Mn$_{Li}$ in ilmenite-type lithium metaniobate [R-3, no. 148] was studied in r2SCAN with HSE06 band edges (remark: further charges may be stable), where its zero phonon line (electron capture at charge +2) equals 2.84 eV, its relaxation energy (electron capture at charge +2) equals 1.06 eV, its mean phonon energy (electron capture at charge +2) equals 63 meV, its lower bound on the Huang Rhys factor (electron capture at charge +2) equals 16.7, its classical barrier to nonradiative capture (electron capture at charge +2) equals 0.75 eV and its emission peak if radiative (electron capture at charge +2) equals 1.78 eV.